Simulation summary

| crystal | space group | case | theory | electronic heat capacity coefficient γ [mJ/(mol K²)] |
|---|---|---|---|---|
| tetragonal Mo2ZrN3 | P4/mmm, tetragonal | - | PBEsol+DMFT | 11.976 |
| RhAu | P4/mmm | - | PBEsol+DMFT | 13.332 |
| trigonal W3VS3Se5 | P3m1, trigonal | - | PBEsol+DMFT | 14.03 |
| orthorhombic CoCr | Pmma, orthorhombic | (001) surface plane, 4.3 Å film | PBEsol+DMFT | 22.82 |
| cubic ZnNiHfMg | F-43m, cubic | on the lattice of MgHfPtZn | PBEsol+DMFT | 6.712 |
| tetragonal IrTi | - | - | PBEsol+DMFT | 5.760 |
| Co3Ga2Ge | Cmmm | +2.4% shear strain between [100] and [001] | PBEsol+DMFT | 33.132 |
| orthorhombic Mo2W2Nb3 | Fmmm, orthorhombic | - | PBEsol+DMFT | 9.002 |
| NbW2Mo5 | I4/mmm | - | PBEsol+DMFT | 11.176 |
| bcc V | - | (111) surface plane, 3.4 Å film | PBEsol+DMFT | 3.629 |
| trigonal Ga2AlCo2 | P-3m1, trigonal | - | PBEsol+DMFT | 15.440 |
| monoclinic V3CoP4 | Pm, monoclinic | - | PBEsol+DMFT | 21.368 |